{"formula": "BiAg2GaS4", "sg": "I-4, No. 82", "xc": "DFT-HSE06", "cell volume V (Z = 2) [Å³]": 400.3}
{"formula": "SmPd2Al3", "sg": "P6/mmm", "xc": "DFT-PBEsol", "volume of the conventional unit cell [Å³]": 105.1, "number of atoms in the cell": 6}
{"formula": "RbNa2PuI6", "sg": "R3", "xc": "r2SCAN+U", "unit cell volume (hexagonal axes) [Å³]": 1320, "number of formula units Z": 3}
{"formula": "Tl2HgO2", "sg": "P-3m1, No. 164", "xc": "r2SCAN+rVV10", "volume of the unit cell [Å³]": 111.9, "number of formula units Z": 1}
{"formula": "BaYSe2F", "sg": "P4/mmm, No. 123", "xc": "DFT-HSE06", "volume of the unit cell [Å³]": 135.2, "number of formula units Z": 1}
{"formula": "KHBr2", "sg": "I4/mcm, No. 140", "xc": "MACE-MPA-0 (machine-learned potential)", "unit cell volume [Å³]": 463.9, "number of formula units Z": 4}
{"formula": "AgNiAsBr", "sg": "R3m, No. 160", "xc": "DFT-PBE", "volume of the conventional unit cell (hexagonal axes) [Å³]": 243.1, "number of atoms in the cell": 12}
{"formula": "BaIrNiZn", "sg": "R3m", "xc": "r2SCAN+rVV10", "cell volume V (hexagonal axes, 12 atoms) [Å³]": 257.7}
{"formula": "Hg4SSeTe2", "sg": "Pmm2", "xc": "PET-MAD-S 1.6 (machine-learned potential)", "volume of the unit cell [Å³]": 204.5, "number of formula units Z": 1}
{"formula": "Mo", "sg": "Im-3m", "xc": "DFT-r2SCAN", "volume of the unit cell [Å³]": 31.36, "number of atoms in the cell": 2, "volume per atom [Å³]": 15.68}
{"formula": "fluorite-type tin dioxide", "xc": "PET-OMAD-S (machine-learned potential)", "unit-cell volume [Å³]": 131.4, "number of atoms in the cell": 12}
{"formula": "titanium orthosilicate", "sg": "P21/c, No. 14", "xc": "PBE+D3(BJ)-ATM", "conventional cell volume [Å³]": 109.7, "number of formula units Z": 2}